Computed values

crystal, functional, remark, calculated bandgap without tail states [eV]
GeAsSeS glass (atomic ratio Ge:As:Se:S = 12:29:20.1:38.9), r2SCAN+D3, a learned potential made the glass, 1.953